Simulation summary

Mg2SrAs2O8 in No. 148
functional: GGA-PBEsol
incompressibility: 68 GPa

Ga3Nb12Si in No. 47
functional: r²SCAN
partial DOS of Nb 4d states at E_F per eV and Nb atom: 1.57
partial DOS of Ga 4s states at E_F per eV and Ga atom: 0.044
partial DOS of Ga 4p states at E_F per eV and Ga atom: 0.48
partial DOS of Si 3p states at E_F per eV and Si atom: 0.38

nevskite (bismuth monoselenide), -1.5% [1-100] uniaxial strain
functional: r2SCAN+D3(BJ)
elastic strain energy: 0.932 meV/atom
axial stress under uniaxial loading (tensile positive): -0.777 GPa

CdMg2Te3 in No. 9, V_Mg, 4a position (0, 0.08, 0), optimal growth conditions for forming this defect
functional: r2SCAN+rVV10 with HSE06 band edges
remark: further charges may be stable
charge-state +3 formation energy (E_F at the VB maximum): 1.42 eV
charge-state +2 formation energy (E_F at the VB maximum): 1.41 eV
charge-state 0 formation energy (E_F at the VB maximum): 2.31 eV
charge-state -1 formation energy (E_F at the VB maximum): 2.76 eV
charge-state -2 formation energy (E_F at the VB maximum): 4.09 eV

Pt2SnBi in P-6m2
functional: r²SCAN
V/N: 21.6 Å^3/atom

Sc4BiTe3 in No. 139
functional: r2SCAN+rVV10
remark: metallic, and in good metals electrons carry most of the heat
Pugh's ratio B/G: 1.93
v_l: 4.32 km s⁻¹
transverse sound velocity: 2.39 km s⁻¹
mean sound speed: 2.66 km s⁻¹
Debye temperature T_D: 269 K
minimum lattice thermal conductivity: 0.58 W m⁻¹ K⁻¹

TiPb2S4 in No. 55
functional: r2SCAN+rVV10
G: 26 GPa
Young's modulus (Y): 62 GPa

Bi2Zr3Sb in No. 63
functional: GGA-PBEsol
incompressibility: 99 GPa

AlPtSr in No. 57
functional: r²SCAN
unscreened intraband plasma energy: 3.65 eV
lowest principal unscreened plasma frequency: 1.89 eV
energy of the lowest plasmon mode: 11.33 eV
percentage of solar radiation absorbed by an opaque slab: 47 %
daylight transmission at 10 nm thickness: 24 %
width of the energy range where the principal components of Re ε differ in sign: 0.00 eV

Hg2CuRb3Cl9 in No. 12
functional: r2SCAN+U+rVV10
magnetic moment per atom: 0.00 μB/atom

Ca2Au3Si in R-3m
functional: HSE
V/N: 20.3 Å^3/atom

ordered AuIn0.5Al1.5 in No. 115
functional: r²SCAN
5d orbital population per Au atom (occupied states): 9.5
Au 5d-band center vs. E_F (occupied states): -6.08 eV
5s orbital population per In atom (occupied states): 1.1
In 5s-band center vs. E_F (occupied states): -6.24 eV
5p orbital population per In atom (occupied states): 2.2
In 5p-band center vs. E_F (occupied states): -3.73 eV

SnSmLi in No. 186
functional: r²SCAN
interband ε_2 at 3 eV: 9.0
interband ε_2 at 5 eV: 10

Cu2InScSe3S in P1
functional: GGA-PBEsol
remark: doubtful
average electronic part of the relative permittivity: 10.17
mean long-wavelength refractive index: 3.189

IrKSe2 in No. 166
functional: PET-OMAD-S (machine-learned potential)
incompressibility: 62 GPa

PtNi, slab cut parallel to the (001) plane, ~8 Å thick, outermost Ni replaced by Ru
functional: GAM
remark: doubtful
magnetic moment per atom: 0.94 μB/atom

Cd3CaS4 in No. 215
functional: r2SCAN+rVV10
V/N: 26.4 Å^3/atom

alpha-quartz silicon dioxide, F_i–Zr_Si complex
functional: r²SCAN
remark: Zr_Si–F_i(+1) can rearrange into a lower defect; Zr_Si–F_i can rearrange into a lower defect; the host may rearrange around Zr_Si–F_i(+1)
charge-state transition level (+/0) referenced to the VBM: -0.17 eV

cubic ZrRh3 (110) grown on monoclinic ZnV2O6 (001)
functional: r2SCAN+rVV10
remark: this method failed a lab check: work of separation
work of separation (WoS): 1.86 J m-2

CoZr3 in No. 63
functional: r²SCAN
real part of the relative permittivity at 633 nm: -0.75
ε_2 at 633 nm: 26

UIn2Se3 in No. 12
functional: r2SCAN+rVV10
magnetic moment per atom: 0.34 μB/atom

InYTe2 in No. 12
functional: r2SCAN+rVV10
distance to the convex hull: 50 meV/atom
crystal binding energy relative to isolated atoms: 4.11 eV/atom
volumetric mass density: 5.53 g/cc
formation energy E_f calculated with spin–orbit coupling (SOC): -1.103 eV/atom

ZnCdRb2P2 in No. 187
functional: r2SCAN+rVV10 shifted to the HSE06 gap
α_dir(589 nm): 10 per μm
ideal PCE at 0.5 μm absorber thickness (direct transitions only): 22.3 %

double perovskite RuNdSr2O6
functional: HSE
remark: 4f levels left out
calculated E_g (direct): 2.63 eV

Zn4Hg2S5Se in No. 160, +2% (0001) biaxial strain, out-of-plane dimension fixed
functional: GGA-PBEsol
remark: without LO-TO splitting
maximum zone-center phonon frequency (no LO-TO splitting): 317 cm^-1

In2ClF in No. 11
functional: r2SCAN+rVV10 shifted to the HSE06 gap
long-wavelength index of refraction: 2.75
ε_inf: 7.59
real part of the complex refractive index at 589 nm: 3.39
long-wavelength Δn: 0.429
birefringence (λ = 589 nm): 1.244
optical absorption edge at 1 μm⁻¹ (direct transitions only): 1.40 eV

YSiBO5 in P3121
functional: r2SCAN+SOC
band gap E_g including spin-orbit coupling (r2SCAN): 5.63 eV

ThTeF2 in No. 59, -2.4% [001] uniaxial strain, lateral dimensions fixed
functional: PET-OMat-S (machine-learned potential)
elastic strain energy: 4.333 meV/atom
axial stress under uniaxial loading (tensile positive): -2.997 GPa

Sc3InS6 in R3
functional: r²SCAN
one-dimensional rms displacement of Sc atoms at 0 K: 0.048 angstrom
one-dimensional rms displacement of In atoms at 0 K: 0.041 angstrom
one-dimensional rms displacement of S atoms at 0 K: 0.052 angstrom

CuLiS in No. 216
functional: r²SCAN
calculated E_gap: 1.36 eV
experiment: CuLiS (phase not stated): optical gap = 2.0 eV (assuming indirect transition, sputtered film, optical transmission and reflection)

Pb2BO3Br in No. 150, O_Br, under the most favorable growth conditions for the defect
functional: r2SCAN with HSE06 band edges
charge-state +1 formation energy (E_F at the VB maximum): 1.27 eV
charge-state 0 formation energy (E_F at the VB maximum): 2.21 eV
charge-state -1 formation energy (E_F at the VB maximum): 3.52 eV

barium nickelate in No. 186, ε_biax = +1% in the (0001) plane
functional: r²SCAN
remark: doubtful
elastic strain energy: 1.820 meV/atom
mean in-plane normal stress in the tension-positive convention: 2.160 GPa